First-principles data

Q: What does HSE06 give for B2PAs (I-42d) (+0.8% biaxial strain in the (100) plane)?
A: The computed band gap is 1.78 eV.

Task: estimate the r2SCAN result for Sr2Pt3Zn5 (Ibam).
Answer: computed band gap 0.00 eV

Q: What does HSE06 give for ZrO2 (Pnma)?
A: The computed band gap is 5.12 eV.
In experiments on ZrO2 (phase not stated), the band gap is 5.8 eV (indirect).

Q: What does r2SCAN give for Fe₄LaSr₃C₄ (I4mm)?
A: The computed band gap is 0.00 eV.

Task: estimate the HSE06 result for YN (P6₃/mmc) (strained +1.5% in shear between [11̄00] and [112̄0]).
Answer: computed band gap 1.68 eV
Experimentally, unstrained YN (Fm-3m) has a band gap of 1.5 eV.

Task: estimate the HSE06 result for Al₄Ni₁₃Sb₂Si₂O₂₈ (C2/m).
Answer: computed band gap 3.69 eV

Q: What does B1WC give for CrBr₂ (Cmc2₁) (remark: not the ground state)?
A: The computed band gap is 2.36 eV.

Q: What does LDA give for the (100) surface of Sn5Se5S (C2/m) (18.3 Å film)?
A: The computed band gap is 0.00 eV.

Task: estimate the HSE06 result for Zn₆CuRuSr₂ (C2/m).
Answer: computed band gap 0.00 eV

Task: estimate the HSE06 result for BiSn₄ (P2₁/c).
Answer: computed band gap 0.00 eV

Task: estimate the HISS result for NbBiO₄ (Cmc2₁) (+0.75% strain applied along the [010] axis).
Answer: computed band gap 4.32 eV
As measured, unstrained NbBiO4 (phase not stated) has a band gap of 3.5 eV.

Q: What does HSE06 give for Na2BaU2O7 (I4/mmm)?
A: The computed band gap is 3.80 eV.